DFT results

OFR2 gives TaMo2Se6 in Cm a theoretical band gap of 0.00 eV.

r2SCAN+rVV10 predicts that Y7SbSe5 in Cmcm has a states at Fermi level with spin-orbit coupling of 0.46 per eV per atom.

DFT-r2SCAN predicts that Zr10Al6O in P-31m has a shear modulus of 48.9 GPa, a Young's modulus of 127 GPa, a Poisson ratio of 0.30, a density of 5.49 g/cm³, a hydrostatic bulk modulus of 102 GPa and a universal anisotropy index of 0.84.

DFT-r2SCAN gives Zr6ZnC4 in Cmcm a mean Bader charge (Zr) of 1.69 e, a mean Bader charge (Zn) of -1.67 e and a mean Bader charge (C) of -2.12 e.

DFT-r2SCAN predicts that Hf2SnN in R3m has an electrons per atom (filled shells, Hf 5d) of 2.9, a band centre from the Fermi level (filled shells, Hf 5d) of -3.42 eV, an electrons per atom (filled shells, Sn 5s) of 1.3, a band centre from the Fermi level (filled shells, Sn 5s) of -8.29 eV, an electrons per atom (filled shells, Sn 5p) of 2.7 and a band centre from the Fermi level (filled shells, Sn 5p) of -3.96 eV.

r2SCAN+rVV10 with HSE06 band edges predicts that a tellurium antisite on the cadmium site (Te_Cd) in MgCd2Te3 in Cc (at (0.0, 0.42, 0.0), Wyckoff 4a) has a zero phonon line (hole capture at charge -1) of 1.46 eV, a relaxation energy (hole capture at charge -1) of 0.65 eV, an emission peak if radiative (hole capture at charge -1) of 0.81 eV and an emission width at 300 K (hole capture at charge -1) of 0.43 eV.

DFT-r2SCAN predicts that HfZr3Bi2P2 in P3m1 has a mean Bader basin volume (Hf) of 14.8 Å³, a mean Bader basin volume (Zr) of 15.1 Å³, a mean Bader basin volume (Bi) of 33.1 Å³ and a mean Bader basin volume (P) of 24.1 Å³.

DFT (LDA) gives BaBi2Sc2O7 in R32 (remark: doubtful: it includes the strain energy of another functional's geometry) a formation energy of -2.56 eV per atom.